[PET-OMAD-S (machine-learned potential)] tetragonal Ta5WPt2 [P-4m2]: conventional cell volume = 133.1 Å³, number of atoms in the cell = 8, volume per atom = 16.63 Å³
[DFT-r2SCAN] tetragonal NbAl [P4/mmm]: unit cell volume = 33.40 Å³, number of atoms in the cell = 2